First-principles data

hexagonal SnAg4In3 (P-6m2) / r²SCAN+SOC / conventional cell volume (Z = 1): 171.6 Å³
Zr3RhAl3Sn2 (P-62m) / DFT (LDA) / conventional cell volume (9 atoms): 168.3 Å³